- SnW2O8 [P2/c, No. 13], 600 K: r2SCAN meta-GGA 100 × F_cubic/F_harmonic at classical thermal displacements 18, four-phonon percentage of the total scattering rate of heat-carrying phonons 8, coherence contribution to lattice thermal conductivity in percent 11
- Ca3PtO6 [R-3, No. 148], 600 K: r2SCAN meta-GGA 100 × F_cubic/F_harmonic at classical thermal displacements 22, four-phonon percentage of the total scattering rate of heat-carrying phonons 6, coherence contribution to lattice thermal conductivity in percent 15
- Cs2K2RuO4 [C2/m, No. 12], 300 K: r2SCAN meta-GGA 100 × F_cubic/F_harmonic at classical thermal displacements 24, four-phonon percentage of the total scattering rate of heat-carrying phonons 9, coherence contribution to lattice thermal conductivity in percent 12
- Na5Dy4Si4O16F [I-4, No. 82], 300 K: r2SCAN meta-GGA 100 × F_cubic/F_harmonic at classical thermal displacements 14, coherence contribution to lattice thermal conductivity in percent 31
- α-HfF4, 600 K: r2SCAN meta-GGA 100 × F_cubic/F_harmonic at classical thermal displacements 21, four-phonon percentage of the total scattering rate of heat-carrying phonons 9, coherence contribution to lattice thermal conductivity in percent 26
- MnV2O5 [Cmcm, No. 63], 600 K: r2SCAN+U 100 × F_cubic/F_harmonic at classical thermal displacements 22, four-phonon percentage of the total scattering rate of heat-carrying phonons 12, coherence contribution to lattice thermal conductivity in percent 15
- BiScTe3 [R3m, No. 160], 600 K: r2SCAN+rVV10 100 × F_cubic/F_harmonic at classical thermal displacements 29, four-phonon percentage of the total scattering rate of heat-carrying phonons 13, coherence contribution to lattice thermal conductivity in percent 7
- monoclinic La2NiMnO6, 600 K: r2SCAN+U 100 × F_cubic/F_harmonic at classical thermal displacements 20, four-phonon percentage of the total scattering rate of heat-carrying phonons 15, coherence contribution to lattice thermal conductivity in percent 28
- K3Y(BO3)2 [Pnnm], at 300 K: r2SCAN meta-GGA 100 × F_cubic/F_harmonic at classical thermal displacements 15
- Hf2ZrS6 [C2/m, No. 12], 300 K: r2SCAN+rVV10 100 × F_cubic/F_harmonic at classical thermal displacements 17, four-phonon percentage of the total scattering rate of heat-carrying phonons 9, coherence contribution to lattice thermal conductivity in percent 2
- CaZrO3 [R-3, No. 148], 300 K: r2SCAN meta-GGA 100 × F_cubic/F_harmonic at classical thermal displacements 14, four-phonon percentage of the total scattering rate of heat-carrying phonons 4, coherence contribution to lattice thermal conductivity in percent 3
- SrCa2F6 [I4/mmm, No. 139], 600 K: r2SCAN meta-GGA 100 × F_cubic/F_harmonic at classical thermal displacements 27, four-phonon percentage of the total scattering rate of heat-carrying phonons 17, coherence contribution to lattice thermal conductivity in percent 22
- Ba2Ni3O8 [C2/m, No. 12], 300 K: r2SCAN+U 100 × F_cubic/F_harmonic at classical thermal displacements 14, four-phonon percentage of the total scattering rate of heat-carrying phonons 3, coherence contribution to lattice thermal conductivity in percent 2
- YRhTeO6 [P-31c], at 600 K: r2SCAN meta-GGA 100 × F_cubic/F_harmonic at classical thermal displacements 18, four-phonon percentage of the total scattering rate of heat-carrying phonons 6, coherence contribution to lattice thermal conductivity in percent 6
- BaTiTeO6 [P312, No. 149], 600 K: r2SCAN meta-GGA 100 × F_cubic/F_harmonic at classical thermal displacements 20, four-phonon percentage of the total scattering rate of heat-carrying phonons 12, coherence contribution to lattice thermal conductivity in percent 13
- SrVO3Cl [Pnma, No. 62], 300 K: r2SCAN meta-GGA 100 × F_cubic/F_harmonic at classical thermal displacements 15, four-phonon percentage of the total scattering rate of heat-carrying phonons 11, coherence contribution to lattice thermal conductivity in percent 16
- ordered MgSe0.8S0.2 [Immm, No. 71], 300 K: r2SCAN meta-GGA 100 × F_cubic/F_harmonic at classical thermal displacements 21, four-phonon percentage of the total scattering rate of heat-carrying phonons 11, coherence contribution to lattice thermal conductivity in percent 6
- RhAs2 [P21/c, No. 14], 300 K: r2SCAN meta-GGA 100 × F_cubic/F_harmonic at classical thermal displacements 13, four-phonon percentage of the total scattering rate of heat-carrying phonons 5, coherence contribution to lattice thermal conductivity in percent 0.00
- SrCaAl4O8 [Imm2, No. 44], 300 K: r2SCAN meta-GGA 100 × F_cubic/F_harmonic at classical thermal displacements 15, four-phonon percentage of the total scattering rate of heat-carrying phonons 13, coherence contribution to lattice thermal conductivity in percent 14
- Sr3FeN3 [P63/m, No. 176], 600 K: r2SCAN meta-GGA 100 × F_cubic/F_harmonic at classical thermal displacements 28, four-phonon percentage of the total scattering rate of heat-carrying phonons 12, coherence contribution to lattice thermal conductivity in percent 10
- LiYSiO4 [P21/c, No. 14], 600 K: r2SCAN meta-GGA 100 × F_cubic/F_harmonic at classical thermal displacements 20, four-phonon percentage of the total scattering rate of heat-carrying phonons 9, coherence contribution to lattice thermal conductivity in percent 19
- Ta3B2 [P4/mbm, No. 127], 300 K: r2SCAN meta-GGA 100 × F_cubic/F_harmonic at classical thermal displacements 9, four-phonon percentage of the total scattering rate of heat-carrying phonons 15, coherence contribution to lattice thermal conductivity in percent 0.00
- Mg2Sc3CrS8 [R-3m, No. 166], 300 K: r2SCAN meta-GGA 100 × F_cubic/F_harmonic at classical thermal displacements 18, four-phonon percentage of the total scattering rate of heat-carrying phonons 6, coherence contribution to lattice thermal conductivity in percent 3
- Ca2Mo3O8 [P-1, No. 2], 300 K: r2SCAN+U 100 × F_cubic/F_harmonic at classical thermal displacements 17, four-phonon percentage of the total scattering rate of heat-carrying phonons 3, coherence contribution to lattice thermal conductivity in percent 4
- SrSnSi3O9 [P-6c2, No. 188], 300 K: r2SCAN meta-GGA 100 × F_cubic/F_harmonic at classical thermal displacements 13, four-phonon percentage of the total scattering rate of heat-carrying phonons 6, coherence contribution to lattice thermal conductivity in percent 11
- K2Li14Pb3O14 [Immm, No. 71], 300 K: r2SCAN meta-GGA 100 × F_cubic/F_harmonic at classical thermal displacements 20, four-phonon percentage of the total scattering rate of heat-carrying phonons 11, coherence contribution to lattice thermal conductivity in percent 30
- CaAl2S4 [Fddd, No. 70], 600 K: r2SCAN meta-GGA 100 × F_cubic/F_harmonic at classical thermal displacements 22, four-phonon percentage of the total scattering rate of heat-carrying phonons 13, coherence contribution to lattice thermal conductivity in percent 37
- Gd3AuO6 [P-1, No. 2], 300 K: r2SCAN meta-GGA 100 × F_cubic/F_harmonic at classical thermal displacements 16, four-phonon percentage of the total scattering rate of heat-carrying phonons 8, coherence contribution to lattice thermal conductivity in percent 5
- Y2P4O13 [C2221], at 300 K: r2SCAN meta-GGA 100 × F_cubic/F_harmonic at classical thermal displacements 13
- GaPSe4 [I-4, No. 82], 600 K: r2SCAN+rVV10 100 × F_cubic/F_harmonic at classical thermal displacements 23, four-phonon percentage of the total scattering rate of heat-carrying phonons 18, coherence contribution to lattice thermal conductivity in percent 5
- Nb2Co2AlBi [I-42d], at 300 K: r2SCAN meta-GGA 100 × F_cubic/F_harmonic at classical thermal displacements 11, four-phonon percentage of the total scattering rate of heat-carrying phonons 2, coherence contribution to lattice thermal conductivity in percent 2
- La2EuS4 [I-42d, No. 122], 600 K: r2SCAN meta-GGA 100 × F_cubic/F_harmonic at classical thermal displacements 22, four-phonon percentage of the total scattering rate of heat-carrying phonons 9, coherence contribution to lattice thermal conductivity in percent 21